When NaPd2Si2 (I4/mmm) is calculated with PBEsol, the net magnetic moment is 0.00 μB/formula unit. When C10H17AuCuN6O (P-1) is calculated with r2SCAN+rVV10, the net magnetic moment is 0.00 μB/formula unit. When Mg2ZnO3 (P-3m1) is calculated with HSE06, the net magnetic moment is 0.00 μB/formula unit. We ran r2SCAN+rVV10 on scandium niobium selenide (ScNbSe4) (P3) (remark: the magnetic order is undecided) and found that its net magnetic moment is 0.91 μB/formula unit. When Ta2CrSe6 (C2/m) is calculated with MGGAC, the net magnetic moment is 2.58 μB/formula unit. We ran r2SCAN on chromium rhodium carbide (Cr2Rh2C) (R-3m) and found that its net magnetic moment is 0.00 μB/formula unit. When cesium thorium telluride (CsTh2Te3) (P6_3/mmc) is calculated with r2SCAN, the net magnetic moment is 0.00 μB/formula unit. When Li3UN3 (Pm-3m) is calculated with HSE06, the net magnetic moment is 0.00 μB/formula unit. We ran r2SCAN on the Al-Co-Ni-Ag compound AlCoNiAg (Pmmm) (remark: another spin order may be lower) and found that its net magnetic moment is 1.22 μB/formula unit. When Cs2PuBrCl5 (Cm) is calculated with TM (remark: another spin order may be lower), the net magnetic moment is 4.00 μB/formula unit. When Hg7Cd24AuTe32 (P-43m) is calculated with r2SCAN+rVV10, the net magnetic moment is 0.00 μB/formula unit. When AuAlSeS (I2_12_12_1) is calculated with r2SCAN, the net magnetic moment is 0.00 μB/formula unit. When Cs2Li3InS4 (Ibam) is calculated with r2SCAN, the net magnetic moment is 0.00 μB/formula unit. We ran PBEsol+SOC on manganese gallium selenide (MnGa2Se4) (I-42m) and found that its net magnetic moment is 0.00 μB/formula unit. We ran HSEsol on Ba2ZnAs2 (Ibam) and found that its net magnetic moment is 0.00 μB/formula unit. When Cs3Li2Al3TiF18 (R3m) is calculated with r2SCAN, the net magnetic moment is 0.00 μB/formula unit. When KH3Cu2S2O10 (C2/m) is calculated with r2SCAN (remark: other calculations of this phase find no net moment), the net magnetic moment is 2.00 μB/formula unit. When silver antimonide (Ag11Sb) (C2/m) is calculated with r2SCAN, the net magnetic moment is 0.00 μB/formula unit. When CuNiGe3O8 (Cm) is calculated with revPBE0 (remark: another spin order may be lower), the net magnetic moment is 3.00 μB/formula unit. When VPt2Se4Te2 (C2/m) is calculated with rVV10 (remark: another spin order may be lower), the net magnetic moment is 1.55 μB/formula unit. We ran r2SCAN on the Hf-Co-Al compound Hf2Co3Al (Cmmm) (remark: another spin order may be lower) and found that its net magnetic moment is 2.06 μB/formula unit. We ran r2SCAN+U+rVV10 on Cs2FeCl4 (I4/mmm) and found that its net magnetic moment is 0.00 μB/formula unit. When Mg4Zn4Sn7As16 (P-4) is calculated with r2SCAN+rVV10, the net magnetic moment is 0.00 μB/formula unit. We ran vdW-DF-cx on MnSb2 (Pa-3) and found that its net magnetic moment is 3.05 μB/formula unit.